At the r2SCAN level, Rb5Pu2F12 (C2/m) shows an absolute local spin moment on Pu including SOC of 3.83 μB and a total spin moment (SOC included) of 8.68 μB per formula unit. According to r2SCAN, CsNpF$_5$ (C2/c, no. 15) has an absolute local spin moment on Np including SOC of 2.40 μB. According to r²SCAN+U, BiMnWO6 (Cc) has an absolute local spin moment on Mn including SOC of 3.32 μB and a total spin moment (SOC included) of 3.99 μB per formula unit. According to r²SCAN+U, Li$_2$UO$_3$ (Cmmm, no. 65) has an absolute local spin moment on U including SOC of 1.57 μB. At the r2SCAN level, cubic double perovskite Ba$_2$ZnReO$_6$ shows an absolute local spin moment on Re including SOC of 0.43 μB and a total spin moment (SOC included) of 0.95 μB per formula unit. According to r²SCAN+U, BiCo(PO4)2 (P-3m1) has an absolute local spin moment on Co including SOC of 3.09 μB. At the r2SCAN level, Y2Sc2CBi2 (I4/mmm) shows an absolute local spin moment on Sc including SOC of 0.21 μB and a total spin moment (SOC included) of 1.62 μB per formula unit. According to r²SCAN+U, Ba3Mn2PuO9 (P-3m1) has an absolute local spin moment on Mn including SOC of 3.47 μB, an absolute local spin moment on Pu including SOC of 2.16 μB and a total spin moment (SOC included) of 9.77 μB per formula unit. According to r2SCAN, SnRuIrO$_6$ (P4$_2$nm, no. 102) has an absolute local spin moment on Ru including SOC of 0.94 μB, an absolute local spin moment on Ir including SOC of 0.28 μB and a total spin moment (SOC included) of 1.04 μB per formula unit. At the r2SCAN level, CeHfFe2H6 (R-3m) shows an absolute local spin moment on Ce including SOC of 0.88 μB. According to r2SCAN, Ba4Cr2TaS9 (P321) has an absolute local spin moment on Ta including SOC of 0.31 μB and a total spin moment (SOC included) of 5.01 μB per formula unit. According to r2SCAN, CoNb$_3$Te$_6$ (P6$_3$22, no. 182) has an absolute local spin moment on Co including SOC of 2.01 μB. At the r2SCAN level, HfMnPd$_{14}$ (P4/mmm, no. 123) shows an absolute local spin moment on Mn including SOC of 4.21 μB and a total spin moment (SOC included) of 5.63 μB per formula unit. According to r²SCAN+rVV10, C$_{18}$H$_{20}$B$_2$F$_6$MnN$_{12}$Sb (P$\bar{1}$, no. 2) has an absolute local spin moment on Mn including SOC of 1.61 μB and a total spin moment (SOC included) of 2.00 μB per formula unit. According to r²SCAN+U, MgInPuCl$_6$ (P$\bar{3}$1c, no. 163) has an absolute local spin moment on Pu including SOC of 4.56 μB and a total spin moment (SOC included) of 4.86 μB per formula unit.